IrPTe (#198) | HSE06+SOC | S (undoped, τ ∝ 1/DOS, 900 K) -190 uV/K
AgCu₂PS₄ (#31) | r2SCAN+SOC | S (undoped, τ ∝ 1/DOS, 900 K) -665 uV/K
tungstia (#221) | r2SCAN+SOC (remark: The undoped crystal's own electrons and holes change the coefficient by 10 μV/K or more up to 10¹⁸ per cm³ at 600 K and up to 10²⁰ at 900 K, and the second set's often at heavier doping and lower temperature too. Those values, of which some even have their sign reversed, hang on the gap, and on giving electrons and holes the same relaxation time. r2SCAN usually makes a gap too narrow. HSE06 gives these bands a gap of 1.51 eV) | S (undoped, τ ∝ 1/DOS, 600 K) -593 uV/K | S (undoped, τ ∝ 1/DOS, 900 K) -406 uV/K
AgMgGaTe₃ (#8) | HSE06+SOC | S (undoped, τ ∝ 1/DOS, 600 K) -699 uV/K | S (undoped, τ ∝ 1/DOS, 900 K) -442 uV/K
AgAu₃S₂ (#166) | r2SCAN+SOC | S (undoped, τ ∝ 1/DOS, 900 K) -774 uV/K
As₂Se₂S (#166) | HSE06+SOC | S (undoped, τ ∝ 1/DOS, 600 K) -635 uV/K | S (undoped, τ ∝ 1/DOS, 900 K) -418 uV/K
Ca₅Mo₂N₇ (#2) | r2SCAN+SOC (remark: The undoped crystal's own electrons and holes change the coefficient by 10 μV/K or more up to 10¹⁸ per cm³ at 900 K, and the second set's often at heavier doping and lower temperature too. Those values hang on the gap, and on giving electrons and holes the same relaxation time. r2SCAN usually makes a gap too narrow. HSE06 gives these bands a gap of 2.20 eV; The holes are so heavy that they may hop rather than move in bands, which the calculation assumes) | S (undoped, τ ∝ 1/DOS, 900 K) -445 uV/K